Calculated properties

When Ag<sub>2</sub>HgSiTe<sub>3</sub>Se [P1, No. 1] is calculated with r2SCAN+rVV10, the unit-cell volume (8 atoms) is 236.7 Å³. When CdGa<sub>4</sub>Sb<sub>4</sub>S [Cm, No. 8] is calculated with HSE, the volume of the unit cell is 565.7 Å³, the number of atoms in the cell is 20 and the volume per atom is 28.29 Å³. We ran SevenNet-l3i5 (machine-learned potential) on GdGa<sub>2</sub>AlO<sub>6</sub> [Cm, No. 8] and found that its volume of the unit cell is 246.3 Å³, its number of formula units Z is 2 and its volume per atom is 12.31 Å³. When In4Nb7Mo5O24 [Cm] is calculated with r²SCAN, the unit-cell volume (Z = 2) is 1292 Å³ and the volume per atom is 16.15 Å³. We ran r²SCAN on CaAs<sub>2</sub>O<sub>6</sub> [P-31m, No. 162] and found that its unit cell volume is 103.6 Å³ and its number of atoms in the cell is 9. We ran PET-OMat-S+D3(BJ) (machine-learned potential) on Ga<sub>4</sub>AsP<sub>3</sub> [Amm2, No. 38] and found that its unit cell volume is 351.9 Å³, its number of atoms in the cell is 16 and its volume per atom is 22.00 Å³. When Nb<sub>2</sub>TiC<sub>3</sub> [C2/m, No. 12] is calculated with r²SCAN, the unit cell volume (24 atoms) is 261.5 Å³ and the volume per atom is 10.90 Å³. When La2Tm3Ru2 [P-1] is calculated with r²SCAN, the unit cell volume is 371.1 Å³ and the number of atoms in the cell is 14. When La<sub>4</sub>AgZn<sub>2</sub>Al [C2/m, No. 12] is calculated with r²SCAN, the volume of the unit cell (Z = 6) is 1305 Å³ and the volume per atom is 27.18 Å³. When Ca8Y7Bi8AlSe32 [Cm] is calculated with HSEsol, the cell volume V is 3108 Å³ and the number of formula units Z is 2. We ran PET-MAD-S 1.6 (machine-learned potential) on PbAl<sub>7</sub> [R-3m, No. 166] and found that its volume of the unit cell (hexagonal axes) is 442.2 Å³, its number of atoms in the cell is 24 and its volume per atom is 18.42 Å³. We ran r²SCAN on Co<sub>2</sub>Al<sub>5</sub> [P6<sub>3</sub>/mmc, No. 194] and found that its unit cell volume is 377.4 Å³ and its number of atoms in the cell is 28.